When half-Heusler MgPtSb [F4̄3m] is calculated with DFT (PBEsol) (remark: without LO-TO splitting), the highest zone-center phonon is 242 cm-1. We ran DFT (PBE) on rock-salt hafnium(III) nitride (remark: doubtful; without LO-TO splitting) and found that its highest zone-center phonon is 490 cm-1.